Computed values

With PBEsol+SOC, we obtain for cubic YbCo₂ [Fd-3m, cubic] ((001) in-plane biaxial strain of +2%) (remark: 4f moments left out) a net magnetic moment μ of 0.82 Bohr magnetons per atom.
With r²SCAN, we obtain for half-Heusler TiPdSb a net magnetic moment μ of 0.00 Bohr magnetons per atom.
With r²SCAN, we obtain for orthorhombic MgFeAl₄ [Pmma, orthorhombic] a net magnetic moment μ of 0.16 Bohr magnetons per atom.
Calculations on Ti2ZnB2 [P-6m2] with r²SCAN yield a net magnetic moment μ of 0.00 Bohr magnetons per atom.
Calculations on orthorhombic V₂Ir₅Pt [Amm2, orthorhombic] with r²SCAN yield a net magnetic moment μ of 0.00 Bohr magnetons per atom.
With r²SCAN, we obtain for cubic Os₄PbSb₁₂ [Im-3, cubic] a net magnetic moment μ of 0.00 Bohr magnetons per atom.
Calculations on LiTaCoGa [F-43m] with r²SCAN+rVV10 yield a net magnetic moment μ of 0.00 Bohr magnetons per atom.
Calculations on trigonal Li₂UCl₆ [P-31c, trigonal] with r²SCAN+rVV10 yield a net magnetic moment μ of 0.22 Bohr magnetons per atom.
With PBE0, we obtain for orthorhombic LaAg(CO₃)₂ [Pmc2₁, orthorhombic] a net magnetic moment μ of 0.00 Bohr magnetons per atom.
With r²SCAN, we obtain for GaBN2 [P21] a net magnetic moment μ of 0.00 Bohr magnetons per atom.
Calculations on trigonal RaNi₂F₆ [P-31m, trigonal] with r²SCAN+U yield a net magnetic moment μ of 0.00 Bohr magnetons per atom.
Calculations on niter (KNO₃) with r²SCAN+rVV10 yield a net magnetic moment μ of 0.00 Bohr magnetons per atom.